DFT results

Within r²SCAN, Ca<sub>6</sub>Ga<sub>7</sub>Nb<sub>3</sub>O<sub>24</sub> (space group #167) is found to have a volume of the unit cell (hexagonal axes, 240 atoms) of 2916 Å³ and a volume per atom of 12.15 Å³. Within PBEsol, CSi<sub>3</sub>O<sub>8</sub> (space group #5) is found to have a unit cell volume (Z = 2) of 282.0 Å³. Within r²SCAN, Mg7ZnCo8N8 (space group P-4m2) is found to have a volume of the unit cell of 292.8 Å³ and a number of atoms in the cell of 24. Within MACE-MPA-0 (machine-learned potential), α-MnAs (space group #194) is found to have a conventional cell volume of 66.01 Å³ and a number of atoms in the cell of 4. Within r²SCAN, Nb<sub>4</sub>Al<sub>4</sub>Si<sub>4</sub>C<sub>11</sub> (space group #156) is found to have a cell volume V (Z = 1) of 252.8 Å³ and a volume per atom of 10.99 Å³. Zr<sub>8</sub>O<sub>3</sub>N<sub>2</sub> (space group #12) was studied in r²SCAN, where its cell volume V (26 atoms) equals 386.1 Å³. Within SevenNet-0 (machine-learned potential), Pb<sub>2</sub>TiSnO<sub>6</sub> (space group #25) is found to have a unit cell volume (10 atoms) of 137.7 Å³ and a volume per atom of 13.77 Å³. Within r²SCAN, orthorhombic Cu<sub>2</sub>CdGeS<sub>4</sub> is found to have a unit cell volume (16 atoms) of 316.6 Å³. Within LDA, TaRu<sub>3</sub> (space group #221) is found to have a conventional cell volume (Z = 1) of 56.00 Å³. Within optB86b-vdW, Bi<sub>2</sub>ClF<sub>5</sub> (space group #8) is found to have a unit cell volume of 267.4 Å³ and a number of atoms in the cell of 16. Within r²SCAN, Sc<sub>3</sub>Mo (space group #71) is found to have a cell volume of 166.7 Å³ and a number of formula units Z of 2. Y<sub>2</sub>Cu<sub>2</sub>O<sub>5</sub> (space group #34) was studied in r²SCAN, where its unit cell volume equals 237.1 Å³ and its number of atoms in the cell equals 18. GdNi<sub>4</sub>Sn (space group #65) was studied in PBEsol, where its unit cell volume equals 178.3 Å³ and its number of atoms in the cell equals 12. Within r²SCAN, LiGeS<sub>2</sub> (space group #2) is found to have a volume of the conventional unit cell (24 atoms) of 507.6 Å³ and a volume per atom of 21.15 Å³. Within r²SCAN, MgTi<sub>2</sub>Mo (space group #123) is found to have a volume of the conventional unit cell of 70.95 Å³ and a number of formula units Z of 1. Within EAM (force field), MgPt5 (space group Cmmm) is found to have a unit cell volume of 185.2 Å³ and a number of atoms in the cell of 12.